In1 Mo1 Nb2 (space group P4/nmm)
functional: DFT-r2SCAN
magnetic moment: 0.00 μB per formula unit

Fe1 Ni1 Si1 (space group Cmcm)
functional: DFT-r2SCAN
remark: not the ground state
total magnetic moment: 2.27 μB/formula unit

As1 Au1 Sn1 Te1 (space group R3m)
functional: r2SCAN+rVV10
magnetic moment: 0.00 μB/formula unit

Ce1 Cu2 La1 Si2 (space group P3̄m1)
functional: r2SCAN+SOC
remark: another spin order may be lower
total magnetic moment per formula unit: 0.93 μB